Calculated properties

silver pyrovanadate (Pbca) by DFT-PBEsol (remark: it relaxed far from the starting structure) -> cell volume (Z = 16) 2918 Å³
Pd5AuInBi (Immm) by DFT-PBEsol -> cell volume 265.0 Å³, number of formula units Z 2
face-centered cubic silver by revPBE -> cell volume (4 atoms) 74.05 Å³
HgZnSe2 (P3m1) by PBE+D3(BJ) -> cell volume 103.4 Å³, number of atoms in the cell 4, volume per atom 25.86 Å³
LiAsSeS (Cc) by DFT (r2SCAN) -> cell volume 337.3 Å³, number of formula units Z 4
ScGaN2 (P2/m) by PET-OMAD-S (machine-learned potential) -> cell volume (16 atoms) 165.3 Å³, volume per atom 10.33 Å³
SnPbTe2 (P4/mmm) by DFT-PBEsol -> cell volume 128.3 Å³, number of atoms in the cell 4
BiCdO2Cl (P21/m) by rev-vdW-DF2 -> cell volume (Z = 2) 191.5 Å³
copper pyrovanadate (Fdd2) by r2SCAN+D3(BJ) (remark: not the ground state) -> cell volume 1107 Å³, number of atoms in the cell 88
thallium tetrafluoroaluminate (P4/mmm) by rev-vdW-DF2 -> cell volume (Z = 1) 85.92 Å³, volume per atom 14.32 Å³
Ba2SeS (P4/mmm) by DFT-PBEsol -> cell volume 134.5 Å³, number of atoms in the cell 4, volume per atom 33.63 Å³
Ga7Al(BF4)8 (I-42m) by DFT (r2SCAN) -> cell volume (96 atoms) 1482 Å³
tetragonal PbTiO3 (P4mm) by DFT-PBE -> cell volume 70.50 Å³, number of atoms in the cell 5
ScRhO3 (Cmcm) by DFT (r2SCAN) -> cell volume 201.4 Å³, number of formula units Z 4
MgPdO3 (P6322) by SevenNet-l3i5 (machine-learned potential) -> cell volume 115.6 Å³, number of atoms in the cell 10
PtAu4Ag4 (I4/mmm) by PET-MAD-S 1.6 (machine-learned potential) -> cell volume (Z = 2) 312.0 Å³